[DFT-r2SCAN] Mg-Au compound MgAu3 (P63/mmc): current spin polarization (I_maj − I_min)/(I_maj + I_min) = 0.00 %, min. plasma freq. over all directions = 6.90 eV, maximum plasma frequency over all directions = 8.10 eV, ρ0λ = 11.0 10⁻¹⁶ Ω m², ρ × λ (best axis) = 9.5 10⁻¹⁶ Ω m², resistivity–mean free path product along the least favorable axis = 12.0 10⁻¹⁶ Ω m²